{"compound": "ordered Cs₀.₂K₀.₈Cl", "space_group": "I4/mmm", "method": "r2SCAN+rVV10", "crystal density [g/cm^3]": 2.34, "energy relative to the most stable decomposition products [meV atom⁻¹]": 37, "cohesive energy (E_coh) [eV per atom]": 3.36}
{"compound": "YPtSi₂", "space_group": "Cmcm", "method": "r²SCAN", "crystal density [g/cm^3]": 7.82, "energy relative to the most stable decomposition products [meV atom⁻¹]": 0, "cohesive energy (E_coh) [eV per atom]": 5.83, "DOS at EF [per eV per atom]": 0.30}
{"compound": "potassium zirconate (K₂ZrO₃)", "space_group": "Cmcm", "method": "r²SCAN", "crystal density [g/cm^3]": 3.35, "energy relative to the most stable decomposition products [meV atom⁻¹]": 11, "cohesive energy (E_coh) [eV per atom]": 5.33, "experimental value": "K2ZrO3 (Pnma): density = 3.3 g/cm³ (single crystal, X-ray density, X-ray diffraction)"}
{"compound": "Lu₂RhIr", "space_group": "P4/mmm", "method": "r²SCAN", "crystal density [g/cm^3]": 14.45, "energy relative to the most stable decomposition products [meV atom⁻¹]": 12, "DOS at EF [per eV per atom]": 0.37}
{"compound": "Mg₃B₂N₄", "space_group": "Ibam", "method": "r²SCAN", "crystal density [g/cm^3]": 1.92, "energy relative to the most stable decomposition products [meV atom⁻¹]": 45, "cohesive energy (E_coh) [eV per atom]": 5.16}
{"compound": "BiFeO3", "space_group": "Cm", "method": "r²SCAN", "crystal density [g/cm^3]": 7.69, "cohesive energy (E_coh) [eV per atom]": 4.58, "experimental value": "BiFeO3 (R3c): density = 8.37 g/cm³"}
{"compound": "RbScO₂", "space_group": "R3̄m", "method": "r2SCAN+U", "crystal density [g/cm^3]": 4.10, "energy relative to the most stable decomposition products [meV atom⁻¹]": 288}
{"compound": "Li2MgCd", "space_group": "F-43m", "method": "r²SCAN", "crystal density [g/cm^3]": 3.25, "energy relative to the most stable decomposition products [meV atom⁻¹]": -7, "cohesive energy (E_coh) [eV per atom]": 1.67, "DOS at EF [per eV per atom]": 0.35}
{"compound": "LiScAu2Sb2", "space_group": "P-4m2", "method": "r2SCAN+rVV10", "crystal density [g/cm^3]": 8.74, "energy relative to the most stable decomposition products [meV atom⁻¹]": -52, "cohesive energy (E_coh) [eV per atom]": 3.87, "DOS at EF [per eV per atom]": 0.02}
{"compound": "Rb₂MgSiO₄", "space_group": "I4̄", "method": "r²SCAN", "crystal density [g/cm^3]": 3.77, "energy relative to the most stable decomposition products [meV atom⁻¹]": -26, "cohesive energy (E_coh) [eV per atom]": 5.05}
{"compound": "YPd₆Pb", "space_group": "Fm3̄m", "method": "GGA-PBEsol", "crystal density [g/cm^3]": 11.72, "DOS at EF [per eV per atom]": 0.23}
{"compound": "HgSe", "space_group": "I4/m", "method": "r²SCAN", "crystal density [g/cm^3]": 7.00, "energy relative to the most stable decomposition products [meV atom⁻¹]": 64, "cohesive energy (E_coh) [eV per atom]": 1.69, "experimental value": "HgSe (F-43m): cohesive energy = 1.82 eV per atom (298 K); HgSe (tiemannite, F-43m): density = 8.24 g/cm³ (calculated from X-ray cell)"}
{"compound": "K₂NaAuO₂", "space_group": "Ibam", "method": "r²SCAN", "crystal density [g/cm^3]": 5.01, "cohesive energy (E_coh) [eV per atom]": 3.09}
{"compound": "RbCoOBr2", "space_group": "Pbcm", "method": "r2SCAN+rVV10", "crystal density [g/cm^3]": 4.18, "energy relative to the most stable decomposition products [meV atom⁻¹]": 91, "cohesive energy (E_coh) [eV per atom]": 3.65}
{"compound": "KAs2BrCl6", "space_group": "Cmc21", "method": "r2SCAN+rVV10", "crystal density [g/cm^3]": 2.78, "energy relative to the most stable decomposition products [meV atom⁻¹]": 31, "cohesive energy (E_coh) [eV per atom]": 2.74}
{"compound": "LiCrSi2O6", "space_group": "C2/c", "method": "r2SCAN+rVV10", "crystal density [g/cm^3]": 3.47, "energy relative to the most stable decomposition products [meV atom⁻¹]": -11, "cohesive energy (E_coh) [eV per atom]": 6.05}
{"compound": "Li₂FePdO₄", "space_group": "P2/m", "method": "r²SCAN", "crystal density [g/cm^3]": 5.23, "cohesive energy (E_coh) [eV per atom]": 4.37}
{"compound": "Ti₂Br", "space_group": "P3̄m1", "method": "rev-vdW-DF2", "crystal density [g/cm^3]": 4.92, "energy relative to the most stable decomposition products [meV atom⁻¹]": 156, "DOS at EF [per eV per atom]": 1.08}
{"compound": "NaCuS₂", "space_group": "P4/nmm", "method": "r²SCAN", "crystal density [g/cm^3]": 3.18, "energy relative to the most stable decomposition products [meV atom⁻¹]": 128, "cohesive energy (E_coh) [eV per atom]": 3.26}
{"compound": "gamma′-Fe4N", "space_group": "Pm-3m", "method": "r²SCAN", "crystal density [g/cm^3]": 7.24, "energy relative to the most stable decomposition products [meV atom⁻¹]": 18, "cohesive energy (E_coh) [eV per atom]": 4.75, "DOS at EF [per eV per atom]": 0.48, "experimental value": "density = 7212 kg/m³ (E2_1 cubic)"}
{"compound": "CsCr₅Se₈", "space_group": "C2/m", "method": "r²SCAN", "crystal density [g/cm^3]": 5.42, "energy relative to the most stable decomposition products [meV atom⁻¹]": -15, "cohesive energy (E_coh) [eV per atom]": 3.71}
{"compound": "LaIr₂Be₂", "space_group": "I4/mmm", "method": "r²SCAN", "crystal density [g/cm^3]": 11.21, "cohesive energy (E_coh) [eV per atom]": 5.70, "DOS at EF [per eV per atom]": 0.34}
{"compound": "Li₅MnN₄", "space_group": "Pmmn", "method": "r²SCAN", "crystal density [g/cm^3]": 2.47, "energy relative to the most stable decomposition products [meV atom⁻¹]": 16, "cohesive energy (E_coh) [eV per atom]": 3.62}
{"compound": "Cl4O3", "space_group": "P-1", "method": "r²SCAN", "crystal density [g/cm^3]": 2.00, "energy relative to the most stable decomposition products [meV atom⁻¹]": 170, "cohesive energy (E_coh) [eV per atom]": 1.86}